r²SCAN+rVV10 with HSE06 band edges run on MgBeSn2As4 [I-4], As vacancy finished: unpaired electron count at charge +1 = 0.00, unpaired electron count at charge 0 = 1, unpaired electron count at charge -1 = 0.00
r²SCAN with HSE06 band edges run on Sr3Ta6Si4O26 [P-62m], V_{Si} finished: unpaired electron count at charge +3 = 1, unpaired electron count at charge +2 = 0.00, unpaired electron count at charge 0 = 0.00, unpaired electron count at charge -2 = 0.00, unpaired electron count at charge -3 = 1